Simulation summary

r2SCAN with HSE06 band edges run on Ag4P2S7 (C2/c), point defect Li_i, at the chemical potential limit most favorable to the defect (remark: further charges may be stable) finished: formation energy with the Fermi level at midgap = 1.49 eV